DFT results

At the r2SCAN level, monoclinic intermetallic La8FeSn2 (C2/m) shows a La 5d partial density of states at the Fermi level per eV per La atom of 0.83, a La 4f partial density of states at the Fermi level per eV per La atom of 0.10, a Fe 3d partial density of states at the Fermi level per eV per Fe atom of 0.59, a Sn 5s partial density of states at the Fermi level per eV per Sn atom of 0.021 and a Sn 5p partial density of states at the Fermi level per eV per Sn atom of 0.17.

According to r2SCAN, Ni2PtS4 (Imma) has a Ni 3d partial density of states at the Fermi level per eV per Ni atom of 0.57, a Pt 5d partial density of states at the Fermi level per eV per Pt atom of 0.11 and a S 3p partial density of states at the Fermi level per eV per S atom of 0.24.

According to r2SCAN, tetragonal intermetallic HfTiPdAu (P4mm) has a Hf 5d partial density of states at the Fermi level per eV per Hf atom of 0.53, a Ti 3d partial density of states at the Fermi level per eV per Ti atom of 0.85, a Pd 4d partial density of states at the Fermi level per eV per Pd atom of 0.11 and an Au 5d partial density of states at the Fermi level per eV per Au atom of 0.054.

According to r2SCAN, orthorhombic CaPt5Si3 (calcium platinum silicide) (Cmcm) has a Ca 3d partial density of states at the Fermi level per eV per Ca atom of 0.22, a Pt 5d partial density of states at the Fermi level per eV per Pt atom of 0.25 and a Si 3p partial density of states at the Fermi level per eV per Si atom of 0.32.

According to r2SCAN, A15 V3Sb (Pm-3n) has a V 3d partial density of states at the Fermi level per eV per V atom of 0.53, a Sb 5s partial density of states at the Fermi level per eV per Sb atom of 0.002 and a Sb 5p partial density of states at the Fermi level per eV per Sb atom of 0.013.

According to r2SCAN, tetragonal intermetallic Sc2RuIn (P4/mmm) has a Sc 3d partial density of states at the Fermi level per eV per Sc atom of 0.30, a Ru 4d partial density of states at the Fermi level per eV per Ru atom of 0.19, an In 5s partial density of states at the Fermi level per eV per In atom of 0.023 and an In 5p partial density of states at the Fermi level per eV per In atom of 0.30.

According to r2SCAN, Pd12InGa3 (P4/mmm) has a Pd 4d partial density of states at the Fermi level per eV per Pd atom of 0.80, an In 5s partial density of states at the Fermi level per eV per In atom of 0.17, an In 5p partial density of states at the Fermi level per eV per In atom of 0.16, a Ga 4s partial density of states at the Fermi level per eV per Ga atom of 0.21 and a Ga 4p partial density of states at the Fermi level per eV per Ga atom of 0.15.

At the r2SCAN level, monoclinic intermetallic FeNi (Cm) shows a Fe 3d partial density of states at the Fermi level per eV per Fe atom of 0.64 and a Ni 3d partial density of states at the Fermi level per eV per Ni atom of 0.59.

At the r2SCAN level, monoclinic intermetallic BaLa5In6 (P2/m) shows a Ba 5d partial density of states at the Fermi level per eV per Ba atom of 0.59, a La 5d partial density of states at the Fermi level per eV per La atom of 0.96, a La 4f partial density of states at the Fermi level per eV per La atom of 0.082, an In 5s partial density of states at the Fermi level per eV per In atom of 0.035 and an In 5p partial density of states at the Fermi level per eV per In atom of 0.35.

At the r2SCAN level, hexagonal intermetallic CeCuAl (P-62m) shows a Ce 5d partial density of states at the Fermi level per eV per Ce atom of 0.75, a Ce 4f partial density of states at the Fermi level per eV per Ce atom of 1.55, a Cu 3d partial density of states at the Fermi level per eV per Cu atom of 0.083 and an Al 3p partial density of states at the Fermi level per eV per Al atom of 0.30.

At the r2SCAN+rVV10 level, monoclinic intermetallic SrLa3Bi4 (P2/c) shows a Sr 4d partial density of states at the Fermi level per eV per Sr atom of 0.31, a La 5d partial density of states at the Fermi level per eV per La atom of 0.22, a La 4f partial density of states at the Fermi level per eV per La atom of 0.12, a Bi 6s partial density of states at the Fermi level per eV per Bi atom of 0.003 and a Bi 6p partial density of states at the Fermi level per eV per Bi atom of 0.81.

At the r2SCAN level, orthorhombic intermetallic Mg5PdAg2 (Pbam) shows a Pd 4d partial density of states at the Fermi level per eV per Pd atom of 0.13 and an Ag 4d partial density of states at the Fermi level per eV per Ag atom of 0.026.